Calculated properties

crystal; symmetry; method; remark; result
AgCoPO4; I-4; r²SCAN+U; -; "volume of the conventional unit cell 200.6 Å³; number of atoms in the cell 14; volume per atom 14.33 Å³"
In4Se3S; P3m1; PBE+D3(BJ); -; "conventional cell volume 227.6 Å³; number of formula units Z 1; volume per atom 28.45 Å³"
Sn2SeS3; R-3m, no. 166; SevenNet-l3i5 (machine-learned potential); -; "cell volume V (hexagonal axes) 915.6 Å³; number of formula units Z 6; volume per atom 25.43 Å³"
CsPt2Se3; R-3m, no. 166; DFT-PBEsol; -; "volume of the conventional unit cell (hexagonal axes, 36 atoms) 1009 Å³; volume per atom 28.03 Å³"
TlPb2Mg2V3O12; I4_1/acd, no. 142; r²SCAN+U; -; "volume of the conventional unit cell 2166 Å³; number of formula units Z 8; volume per atom 13.54 Å³"
Fe2Ir; C2/m, no. 12; DFT-PBEsol; doubtful: it relaxed to a cell whose proportions differ from the given one's by over 8%; "unit cell volume (Z = 4) 144.1 Å³; volume per atom 12.01 Å³"
KAuGe2; P4/mmm, no. 123; DFT (LDA); -; volume of the unit cell (Z = 1) 160.2 Å³
Al3Sc2Au2Zn; P-4m2, no. 115; hybrid DFT (HSE06); -; "conventional cell volume (Z = 1) 139.1 Å³; volume per atom 17.39 Å³"
cristobalite-type boron arsenate; -; SevenNet-0+D3(BJ) (machine-learned potential); -; "volume of the conventional unit cell 139.9 Å³; number of formula units Z 2; volume per atom 11.66 Å³"
fluorine; P2_1/c, no. 14; optB88-vdW; -; "volume of the conventional unit cell 53.31 Å³; number of atoms in the cell 4"
Cu2Ta3NbO11; Cc, no. 9; DFT (r2SCAN); -; "unit cell volume 838.4 Å³; number of atoms in the cell 68"
K2NiF4-type dicalcium silicate; -; DFT (r2SCAN); -; "conventional cell volume 148.9 Å³; number of atoms in the cell 14"
BaGa4Al3; P4/mmm; DFT-PBEsol; -; "volume of the unit cell 168.9 Å³; number of formula units Z 1"
NbB2; P63/mmc; MS-PBEl; -; "volume of the unit cell 118.2 Å³; number of formula units Z 4"
FeAlTiO5; Cmc2_1, no. 36; r²SCAN+U; -; unit cell volume (Z = 4) 345.9 Å³
KMgAsO4; I-4, no. 82; HSEsol; -; "volume of the conventional unit cell (Z = 2) 242.7 Å³; volume per atom 17.33 Å³"